At the r2SCAN level, La2Ni4AgSb3 (space group P-4m2, No. 115) shows a mean ε2 over 800–2500 nm (interband only, no Drude term) of 28.
At the r2SCAN level, Y6RhAl2 (space group P-62m, No. 189) shows a mean ε2 over 800–2500 nm (interband only, no Drude term) of 31.
At the r2SCAN level, Sr3Ir8B6 (space group Fmmm, No. 69) shows a mean ε2 over 800–2500 nm (interband only, no Drude term) of 21.
At the r2SCAN level, Sr2Au6ZnGe (space group C2/m, No. 12) shows a mean ε2 over 800–2500 nm (interband only, no Drude term) of 43.
According to r²SCAN+rVV10, AgSnTe2 (space group R-3m) has a mean ε2 over 800–2500 nm (interband only, no Drude term) of 7.6.
At the r2SCAN level, MgRu5Ga6 (space group Immm, No. 71) shows a mean ε2 over 800–2500 nm (interband only, no Drude term) of 26.
According to r2SCAN, Zr2P3S (space group P4mm, No. 99) has a mean ε2 over 800–2500 nm (interband only, no Drude term) of 11.
At the r2SCAN level, Ti2Rh3 (space group I4/mmm, No. 139) shows a mean ε2 over 800–2500 nm (interband only, no Drude term) of 34.
At the r2SCAN level, La2MgAu4Sn3 (space group P-4m2, No. 115) shows a mean ε2 over 800–2500 nm (interband only, no Drude term) of 29.
At the r2SCAN level, ErFe2B2 (space group I4/mmm, No. 139) shows a mean ε2 over 800–2500 nm (interband only, no Drude term) of 28.
According to r2SCAN, HfCu3 (space group Pmmn) has a mean ε2 over 800–2500 nm (interband only, no Drude term) of 31.
According to r2SCAN, MgPdPt (space group P6_3/mmc, No. 194) has a mean ε2 over 800–2500 nm (interband only, no Drude term) of 37.
At the r2SCAN level, Nb3In (space group P4/mmm, No. 123) shows a mean ε2 over 800–2500 nm (interband only, no Drude term) of 39.
At the r2SCAN level, SrW2Si2C (space group P4/mmm) shows a mean ε2 over 800–2500 nm (interband only, no Drude term) of 20.
According to r2SCAN, Hf4AuGaC2 (space group P-6m2) has a mean ε2 over 800–2500 nm (interband only, no Drude term) of 28.
At the r2SCAN level, Hf2VMn3 (space group R-3m, No. 166) shows a mean ε2 over 800–2500 nm (interband only, no Drude term) of 38.
At the r2SCAN level, Ti3Ga2Al3 (space group Pmmm, No. 47) shows a mean ε2 over 800–2500 nm (interband only, no Drude term) of 31.
At the r2SCAN level, Ba3GaGe3 (space group Imm2, No. 44) shows a mean ε2 over 800–2500 nm (interband only, no Drude term) of 14.
At the r2SCAN level, La3RuC3 (space group Cmcm, No. 63) shows a mean ε2 over 800–2500 nm (interband only, no Drude term) of 20.
According to r2SCAN, Nb3V3Ir2 (space group R32, No. 155) has a mean ε2 over 800–2500 nm (interband only, no Drude term) of 63.
At the r2SCAN level, CaRh2Sn (space group P4/mmm, No. 123) shows a mean ε2 over 800–2500 nm (interband only, no Drude term) of 36.
At the r2SCAN level, Pd2Cu2Ag3 (space group Cmmm, No. 65) shows a mean ε2 over 800–2500 nm (interband only, no Drude term) of 24.
According to r2SCAN, HfTa2B4 (space group Immm, No. 71) has a mean ε2 over 800–2500 nm (interband only, no Drude term) of 36.
At the r2SCAN level, AcURu2 (space group R-3m, No. 166) shows a mean ε2 over 800–2500 nm (interband only, no Drude term) of 35.